## Sc3As2S (P-3m1)
r2SCAN results
unit-cell volume (6 atoms): 117.6 Å³

## VWO4 (I41md, no. 109)
r²SCAN+U results
unit-cell volume (24 atoms): 262.3 Å³
volume per atom: 10.93 Å³

## Sc3Ru2Si (P4/mmm, no. 123)
PET-OMat-S (machine-learned potential) results
unit-cell volume: 101.2 Å³
number of formula units Z: 1

## Sn2SeO5 (P-421c, no. 114)
PBEsol results
unit-cell volume (64 atoms): 1150 Å³